Calculated properties

Crystal, Symmetry, System, Method, Remark, Result
Mo2O23P4Si4, P-1, -, HSE, -, sizes of the largest moments within atomic spheres (Mo) 0.42 μB
KS2U, R-3m, -, r²SCAN+rVV10, -, "band centre from the Fermi level (filled shells, S 3p) -4.03 eV"
Ba6PdSb2, P-62m, -, r²SCAN+rVV10, -, net magnetic moment 0.03 μB per atom
F11MnNaZr2, C2/m, -, r²SCAN+U, -, shear modulus 24.5 GPa; Young's modulus 65.5 GPa; Poisson ratio 0.34; density 3.52 g/cm³; hydrostatic bulk modulus 64.5 GPa; universal anisotropy index 6.8
ordered CuGa0.5Al0.5Se2, I-4, -, r²SCAN, signs depend on the cell's orientation, Pockels coefficient (r41) 2.25 pm/V; Pockels coefficient (r63) 2.16 pm/V; Pockels coefficient (r13) 0.28 pm/V; Pockels coefficient (r51) 0.26 pm/V
monoclinic HfO2, P2_1/c, Ti on the Hf site complexed with Y on the Hf site, PBE0, -, binding energy (positive if they attract) (Ti_Hf(0) + Y_Hf(0) → Ti_Hf–Y_Hf(0)) 0.38 eV; binding energy (positive if they attract) (Ti_Hf(0) + Y_Hf(-1) → Ti_Hf–Y_Hf(-1)) 0.19 eV; binding energy (positive if they attract) (Ti_Hf(-1) + Y_Hf(-1) → Ti_Hf–Y_Hf(-2)) -0.14 eV; binding energy (positive if they attract) (Ti_Hf(-2) + Y_Hf(-1) → Ti_Hf–Y_Hf(-3)) -0.37 eV
Ni7Si3, C2/m, -, r²SCAN, -, width of hyperbolic range 0.00 eV; mean interband ε2 from 800 to 2500 nm 40
AlMg6Zn, P-6m2, "Ge on the Al site, site fraction 1/6", HSE03, -, density of states within about 0.4 eV of the Fermi level 0.335 states/eV per atom